First-principles data

[MACE-MPA-0 (machine-learned potential)] TaN (P63mc) (remark: doubtful: it relaxed to a cell whose proportions differ from the given one's by over 8%): volume of the conventional unit cell = 50.65 Å³, number of formula units Z = 2
[r²SCAN] NbRh2Pd (R-3m): volume of the conventional unit cell (hexagonal axes, 36 atoms) = 531.0 Å³, volume per atom = 14.75 Å³
[MACE-MPA-0+D3(BJ) (machine-learned potential)] SrPbTi6O14 (Pm): volume of the conventional unit cell = 270.7 Å³, number of formula units Z = 1, volume per atom = 12.31 Å³
[SevenNet-0 (machine-learned potential)] Pd3GeSe5 (R3): volume of the conventional unit cell (hexagonal axes) = 547.4 Å³, number of formula units Z = 3
[SevenNet-l3i5 (machine-learned potential)] HfZr3CN3 (P3m1): volume of the conventional unit cell = 99.39 Å³, number of atoms in the cell = 8
[LAK] orthorhombic α-CuSCN: volume of the conventional unit cell (32 atoms) = 539.5 Å³, volume per atom = 16.86 Å³
[SevenNet-0 (machine-learned potential)] TiNbCu6 (P4/mmm): volume of the conventional unit cell (8 atoms) = 106.8 Å³, volume per atom = 13.35 Å³
[HSE] RbKMgSnTe4 (I222): volume of the conventional unit cell = 579.4 Å³, number of atoms in the cell = 16, volume per atom = 36.21 Å³
[r²SCAN] Mg3Au4Ga4 (Immm): volume of the conventional unit cell (22 atoms) = 402.6 Å³, volume per atom = 18.30 Å³
[PET-OMAD-S (machine-learned potential)] Pb2GeSn (P3m1): volume of the conventional unit cell = 278.8 Å³, number of formula units Z = 2
[r²SCAN] U4Ir4TlIn (P4/m) (remark: doubtful): volume of the conventional unit cell = 213.2 Å³, number of atoms in the cell = 10, volume per atom = 21.32 Å³
[LAK] HfTiP (P-62m): volume of the conventional unit cell (9 atoms) = 147.1 Å³
[r²SCAN] perovskite YCrO3 (remark: not the ground state): volume of the conventional unit cell (Z = 4) = 219.8 Å³, volume per atom = 10.99 Å³
[r2SCAN+rVV10] WO2 (P6_3/mmc): volume of the conventional unit cell = 67.98 Å³, number of atoms in the cell = 6
[PET-MAD-S 1.6 (machine-learned potential)] Cd2BeS2Se (Imm2): volume of the conventional unit cell = 265.6 Å³, number of formula units Z = 2
[LDA] RbBaP (F-43m): volume of the conventional unit cell (12 atoms) = 436.3 Å³
[r²SCAN] Sr6In2O (Fm-3m): volume of the conventional unit cell (36 atoms) = 1209 Å³
[optPBE-vdW] SnBi2As (C2/m): volume of the conventional unit cell = 243.5 Å³, number of atoms in the cell = 8
[PET-OMAD-S (machine-learned potential)] Li2CdGeS2Se2 (C2): volume of the conventional unit cell = 356.5 Å³, number of formula units Z = 2
[SevenNet-l3i5 (machine-learned potential)] Zr4CoAg (P4/mmm): volume of the conventional unit cell = 118.6 Å³, number of atoms in the cell = 6
[GGA-PBEsol] NbV3Fe4Sb4 (P-43m): volume of the conventional unit cell (12 atoms) = 191.9 Å³
[HSE] HfGe2Si (I-42d): volume of the conventional unit cell = 291.8 Å³, number of atoms in the cell = 16
[r2SCAN+rVV10] calcium-intercalated graphite (CaC6): volume of the conventional unit cell (hexagonal axes) = 215.9 Å³, number of formula units Z = 3
[r2SCAN+rVV10] K4CePr3S8 (R-3m): volume of the conventional unit cell (hexagonal axes) = 1341 Å³, number of formula units Z = 3
[AM05] Ag3Cu3In2 (Pmm2): volume of the conventional unit cell = 128.4 Å³, number of atoms in the cell = 8
[r2SCAN+rVV10] SrPd3S4 (Pm-3n): volume of the conventional unit cell (Z = 2) = 302.9 Å³, volume per atom = 18.93 Å³
[LDA] NbRhCo4 (F-43m) (remark: doubtful): volume of the conventional unit cell = 275.4 Å³, number of formula units Z = 4, volume per atom = 11.48 Å³
[r²SCAN] Ti2CuHg (P4/mmm): volume of the conventional unit cell (Z = 1) = 64.40 Å³
[HSE] Ta4Os (I4/m): volume of the conventional unit cell = 170.7 Å³, number of atoms in the cell = 10
[LDA] Zr2HfTiO8 (P1): volume of the conventional unit cell = 130.0 Å³, number of atoms in the cell = 12
[r²SCAN] Pb2ZrS4 (Pbam): volume of the conventional unit cell = 356.9 Å³, number of atoms in the cell = 14
[PET-OMAD-S (machine-learned potential)] NbMoIr6 (P-6m2): volume of the conventional unit cell (Z = 1) = 115.2 Å³